Simulation summary

1. rhombohedral In4P3As [R3m, No. 160]: DFT-HSE06 unit-cell volume (hexagonal axes, 24 atoms) 632.8 Å³